DFT results

| Formula | System | Theory | Remark | Result |
|---|---|---|---|---|
| Si substituting for Al or Ga at the Al₀.₅Ga₀.₅As/GaAs(001) interface | 1.56×10¹⁴ per cm² | HSE06 | - | E(solute at interface) − E(solute in bulk GaAs) 0.00 eV; E(solute at interface) − E(solute in bulk Al₀.₅Ga₀.₅As) 0.00 eV; partitioning energy (bulk Al₀.₅Ga₀.₅As minus bulk GaAs) 0.00 eV |
| C49-TiSi₂(021)/Si(110) interface with As substituted for Si | 1.19×10¹⁴ per cm² | r2SCAN | the contact is strongly strained; the reference site may not be converged; an idealized interface; this method failed its lab check | E(impurity at interface) − E(impurity in bulk Si) -1.12 eV; dopant energy at the interface minus that in bulk C49-TiSi₂ -0.94 eV; ΔE_partition (Si → C49-TiSi₂) -0.18 eV |
| substitutional Al on the Ga site at the Au(001)/GaAs(001) interface | 0.78×10¹⁴ per cm² | r2SCAN | an idealized interface; this method failed its lab check on Si and Ge | E(solute at interface) − E(solute in bulk GaAs) -0.14 eV; Schottky barrier height change for electrons relative to the clean interface 0.01 eV |
| Ga in place of Si at the interface of NiSi2(001) on Si(001) | 0.84×10¹⁴ per cm² | r2SCAN | the reference site may not be converged; an idealized interface; this method failed its lab check | E(impurity at interface) − E(impurity in bulk Si) -0.80 eV; E(solute at interface) − E(solute in bulk NiSi₂) 0.16 eV |
| substitutional Tl on the Ge site at the GaAs/Ge(001) interface | 0.78×10¹⁴ per cm² | r2SCAN | - | E(impurity at interface) − E(impurity in bulk Ge) -0.59 eV |
| CoSi₂(001)/Si(001) interface with 1/2 ML of Co and C substituted for Si | 1.69×10¹⁴ per cm² | r2SCAN | another sort of site lies lower; the contact is strongly strained; a lone dopant may differ; an idealized interface; this method failed its lab check | E(impurity at interface) − E(impurity in bulk Si) -0.14 eV; E(solute at interface) − E(solute in bulk CoSi₂) -2.44 eV; partition energy ΔE_part (CoSi₂ − Si) 2.29 eV |
| Sb replacing Si at the interface between Si(110) and SiO₂, abrupt interface structure | 0.8×10¹⁴ per cm² | r2SCAN | a nearly equal site gives another shift; an idealized interface; this method failed its lab check | E(impurity at interface) − E(impurity in bulk Si) 0.02 eV |
| As_(Ge,Si) at the Ti₅Si₃(0001)/Si₀.₅Ge₀.₅(111) interface | 1.88×10¹⁴ per cm² | r2SCAN | another sort of site lies lower; the contact is strongly strained; the reference site may not be converged; an idealized interface; this method failed its lab check | E(solute at interface) − E(solute in bulk Si₀.₅Ge₀.₅) -1.44 eV; E(solute at interface) − E(solute in bulk Ti₅Si₃) -0.27 eV; partitioning energy (bulk Ti₅Si₃ minus bulk Si₀.₅Ge₀.₅) -1.17 eV |
| C49-TiSi₂(010)/Si₀.₅Ge₀.₅(001) interface with interstitial fluorine | 1.62×10¹⁴ per cm² | HSE06 | another sort of site lies lower; an idealized interface; the same calculation in r2SCAN failed its lab check | E(solute at interface) − E(solute in bulk Si₀.₅Ge₀.₅) -1.82 eV; dopant energy at the interface minus that in bulk C49-TiSi₂ -3.62 eV; ΔE(Si₀.₅Ge₀.₅ → C49-TiSi₂) for the dopant, bulk to bulk 1.79 eV; Schottky barrier height change for electrons relative to the clean interface -0.02 eV |
| In substituting for Si at the type-A NiSi₂(111)/Si(111) interface | 0.49×10¹⁴ per cm² | r2SCAN | an idealized interface; this method failed its lab check | E(impurity at interface) − E(impurity in bulk Si) -0.82 eV; E(solute at interface) − E(solute in bulk NiSi₂) 0.02 eV; Schottky barrier height change for electrons relative to the clean interface 0.01 eV |
| C in place of P at the interface of Au(001) on InP(001) | 1.43×10¹⁴ per cm² | HSE06 | the reference site may not be converged; a lone dopant may differ; an idealized interface; the same calculation in r2SCAN failed its lab check on Si and Ge | E(solute at interface) − E(solute in bulk InP) -0.75 eV |